[r2SCAN] As1 Zr3 (P4_2/n): E_above_hull = 0.0 meV/atom, cohesion energy = 5.82 eV atom⁻¹, electronic DOS g(EF) = 0.68 per eV per atom, bare electronic specific heat coefficient γ = 6.40 mJ/(mol K²), calculated density = 6.97 g/cm^3
[PBEsol+DMFT] WCo4Al3 (I4/mmm): linear specific heat coefficient γ = 47.992 mJ/(mol K²)
[r2SCAN] Al5 S8 (F-43m): E_above_hull = 75 meV/atom, cohesion energy = 4.32 eV atom⁻¹, electronic DOS g(EF) = 0.37 per eV per atom, bare electronic specific heat coefficient γ = 11.4 mJ/(mol K²), calculated density = 2.69 g/cm^3
[r2SCAN+rVV10] As4 Ba3 P1 (Pnma): E_above_hull = 92 meV/atom, cohesion energy = 3.81 eV atom⁻¹, electronic DOS g(EF) = 0.10 per eV per atom, bare electronic specific heat coefficient γ = 1.92 mJ/(mol K²), calculated density = 5.14 g/cm^3
[r2SCAN] VCrMnAl (F-43m): E_above_hull = 0.0 meV/atom, cohesion energy = 4.02 eV atom⁻¹, electronic DOS g(EF) = 0.10 per eV per atom, bare electronic specific heat coefficient γ = 1.00 mJ/(mol K²), calculated density = 5.86 g/cm^3
[PBEsol+DMFT] Ag1 Al1 Pt1 Ti1 (I-4m2): linear specific heat coefficient γ = 4.660 mJ/(mol K²)
[PBEsol+DMFT at 600 K with a fixed double counting] Ba1 Co4 Mg1 P4 (P4/mmm), double counting: fixed, bands: pbesol, kelvin: 600: magnetic-ion contribution to the states at the poorer edge of the DMFT gap (0 if there is no gap or a wide band sets it) = 0.00 %, electronic heat capacity coefficient by DMFT = 29 mJ/(mol K²)
[r2SCAN] Ga3 In1 O6 (Cm): vibrational entropy at 50 K = 13 J/(mol K), vibrational entropy at 100 K = 49 J/(mol K), vibrational entropy at 200 K = 127 J/(mol K), vibrational entropy at 298 K = 195 J/(mol K), vibrational entropy at 600 K = 343 J/(mol K), vibrational entropy at 1000 K = 464 J/(mol K)
[r2SCAN] Co2 Rh1 Ti6 (Immm): E_above_hull = 94 meV/atom, cohesion energy = 5.09 eV atom⁻¹, electronic DOS g(EF) = 0.88 per eV per atom, bare electronic specific heat coefficient γ = 18.72 mJ/(mol K²), calculated density = 6.21 g/cm^3
[r2SCAN] H6 O12 P3 Sc1 (R3c): Cv(50 K) = 66 J/(mol K), Cv(100 K) = 130 J/(mol K), Cv(200 K) = 227 J/(mol K), Cv(298 K) = 297 J/(mol K), Cv(600 K) = 414 J/(mol K), Cv(1000 K) = 471 J/(mol K)
[r2SCAN] TiAu (P4/mmm): E_above_hull = 47 meV/atom, cohesion energy = 4.48 eV atom⁻¹, electronic DOS g(EF) = 0.75 per eV per atom, bare electronic specific heat coefficient γ = 3.52 mJ/(mol K²), calculated density = 12.02 g/cm^3, E_form (SOC) = -0.471 eV atom⁻¹
[PBEsol+DMFT] Nb1 Sn2 (I4/mmm): linear specific heat coefficient γ = 2.940 mJ/(mol K²)
[r2SCAN] Gd1 Ge2 Pt1 (Immm): E_above_hull = 0.0 meV/atom, cohesion energy = 5.29 eV atom⁻¹, electronic DOS g(EF) = 0.27 per eV per atom, bare electronic specific heat coefficient γ = 2.56 mJ/(mol K²), calculated density = 10.57 g/cm^3, E_form (SOC) = -0.918 eV atom⁻¹
[r2SCAN] BaCr4S7 (P21/c): vibrational entropy at 50 K = 29 J/(mol K), vibrational entropy at 100 K = 92 J/(mol K), vibrational entropy at 200 K = 224 J/(mol K), vibrational entropy at 298 K = 325 J/(mol K), vibrational entropy at 600 K = 522 J/(mol K), vibrational entropy at 1000 K = 672 J/(mol K)
[r2SCAN+rVV10] Cl3 Cu1 K2 (Pnma): Cv(50 K) = 59.4 J/(mol K), Cv(100 K) = 109.8 J/(mol K), Cv(200 K) = 137.4 J/(mol K), Cv(298 K) = 144.0 J/(mol K), Cv(600 K) = 148.2 J/(mol K), Cv(1000 K) = 149.4 J/(mol K)
[PBEsol+DMFT] Co2 W1 (Fd-3m): linear specific heat coefficient γ = 17.313 mJ/(mol K²)